DFT results

[r²SCAN] Co2Ni3 [No. 139]: theoretical energy gap = 0.00 eV